Compound, Space group, Case, measured, Theory, Remark, Result
rocksalt silver(I) fluoride, "Fm-3m, #225", -, "formation enthalpy -204.6 kJ/mol, or -1.06 eV/atom (rock salt (B1), 298.15 K)", RPBE, -, formation energy -0.9 eV per atom
NaFe(PO4)F, "Pbcn, #60", -, -, r2SCAN+U, -, mean Bader charge on sodium atoms 0.91 e; mean Bader charge on iron atoms 2.05 e; mean Bader charge on phosphorus atoms 3.88 e; mean Bader charge on oxygen atoms -1.52 e; mean Bader charge on fluorine atoms -0.76 e
Y3GaC, Pm-3m, -, -, PET-OMat-S (machine-learned potential), -, lowest zone-centre optic mode frequency (negative when imaginary) 83.30 1/cm
Pd5ZnSi, P4/mmm, -, -, r2SCAN, -, bulk modulus K 171 GPa
indium oxyhydroxide (InO(OH)), "Pmn2_1, #31", -, -, r2SCAN, -, longitudinal piezoelectric e constant maximised over direction 1.09 C/m²; maximum d33 over all directions 5.0 pC/N; highest shear-mode piezoelectric charge coefficient 5.7 pC/N; unsigned hydrostatic piezo coefficient dh 4.7 pC/N; maximum longitudinal g coefficient 51.0 mV m/N; square of the maximum thickness-mode electromechanical coupling factor 5.5 %
InVSbF6, "P3, #143", -, -, r2SCAN+U+rVV10 and HSE06, signs depend on the cell's orientation, piezoelectric charge coefficient d11 26.6 pC/N; piezoelectric charge coefficient d14 14.9 pC/N; piezoelectric charge coefficient d15 15.8 pC/N; piezoelectric charge coefficient d22 15.7 pC/N; piezoelectric charge coefficient d31 -2.1 pC/N; piezoelectric charge coefficient d33 53.5 pC/N
ZnBe3Te4, "Pmn2_1, #31", -, -, r2SCAN, -, magnetic moment per atom 0.0 μB/atom
rubidium borohydride (RbBH4), "P4_2/nmc, #137", -, -, r2SCAN, -, average volume per atom 14 Å3/atom
Ba3In2O6, I4/mmm, "(103) surface, ending in Ba over 2 O", -, r2SCAN, -, E − E_VBM of occupied surface states 0.26 eV; E_CBM − ESS (lowest unoccupied surface state) 0.50 eV; average surface stress (fxx + fyy)/2 (positive in tension) 0.5 N/m
MoSBr, "F-43m, #216", holes, -, r2SCAN + spin-orbit coupling, "The undoped crystal's own electrons and holes change the coefficient by 10 μV/K or more up to 10¹⁸ per cm³ at 600 K and up to 10²⁰ at 900 K, and the second set's often at heavier doping and lower temperature too. Those values, of which some even have their sign reversed, hang on the gap, and on giving electrons and holes the same relaxation time. r2SCAN usually makes a gap too narrow. HSE06 gives these bands a gap of 1.72 eV; The holes are so heavy that they may hop rather than move in bands, which the calculation assumes", thermopower at 600 K for a doping level of 1e+18 cm⁻³ 752 μV K⁻¹; thermopower at 600 K for a doping level of 1e+19 cm⁻³ 609 μV K⁻¹; thermopower at 600 K for a doping level of 1e+20 cm⁻³ 411 μV K⁻¹; thermopower at 600 K for a doping level of 1e+21 cm⁻³ 212 μV K⁻¹
CaCu3Ga4, "P4/mmm, #123", -, -, r2SCAN, -, bulk modulus K 83 GPa
CaLa2PtO6, "P2_1/c, #14", -, -, r2SCAN shifted to the HSE06 gap, -, n(589 nm) at 51° from c 2.17; index of refraction at 16° to the a-axis for a wavelength of 589 nm 2.19; refractive index nb at 589 nm 2.21
Y7Ni3, P63mc, -, -, r2SCAN, -, mean Bader charge on yttrium atoms 1.02 e; mean Bader charge on nickel atoms -2.39 e
NaGa3SnP4(0001) surface, "P3m1, #156", -, -, r2SCAN+rVV10, may be polar, E_surf 0.7 J/m2
MoAu3, R-3m, -, -, HSEsol, -, elastic tensor component C33 279.9 GPa; elastic tensor component C44 35.81 GPa; νH 0.425; longitudinal wave velocity of the polycrystalline aggregate 3.753 km/s; aggregate shear-wave velocity VS 1.359 km/s; θD^el 181.0 K
Lu(SeO3)F, "P2_1/m, #11", -, -, r2SCAN, -, "band gap pressure coefficient -110 meV/GPa; calculated slope of Eg versus the natural logarithm of volume 7.42 eV; calculated direct band gap deformation potential ∂Eg,dir/∂ln V 6.32 eV; K 67.1 GPa"
platinum diarsenide (PtAs2), "Pa-3, #205", -, Debye temperature 325 K (approximate), HSE06+D3, -, Debye temperature TD 406 K
C11H10N4O3S2, "P-1, #2", -, -, r2SCAN+rVV10, -, energy separation between the two highest valence bands 0.02 eV
Ce2CoRu, Pmmn, -, -, r2SCAN, -, interband ε2 at 3 eV 17; interband ε2 at 5 eV 9.0
Ba2FeIr3O12, "R-3m, #166", -, -, r2SCAN, -, average volume per atom 13 Å3/atom
Zn2Ge2As3P, C2, "Al on Zn's site, in the growth that favours it most", -, r2SCAN with HSE06 band edges, further charges may be stable, defect formation energy at the valence band maximum (q = +1) -0.12 eV; defect formation energy at the valence band maximum (q = 0) 1.22 eV
DyPt2In, "P6_3/mmc, #194", -, -, r2SCAN, -, unscreened free-electron (Drude) plasma energy 4.82 eV; minimum Drude plasma frequency over polarization directions 4.27 eV; lowest volume plasmon energy Ep 12.57 eV; plasmonic FOM (−Re ε/Im ε) at 633 nm 0.29; solar absorptivity of the opaque material 39 %; visible light transmission (VLT) through a 10 nm film 34 %
WAl4, "Cm, #8", "neutral tungsten vacancy defect (VW), Wyckoff position 4b (0.16, 0.36, 0.66), in the W-rich limit", -, r2SCAN, -, formation energy without structural relaxation 2.49 eV; net moment change 0.0 μ_B
AgInSe2(110) (I-42d)/CdGeAs2(110) (I-42d) stack, -, -, -, r2SCAN+rVV10, -, interfacial work of separation 1.12 J/m2; distance between the closest film and substrate atoms 2.44 Å; dipole-induced energy shift at the interface 0.30 eV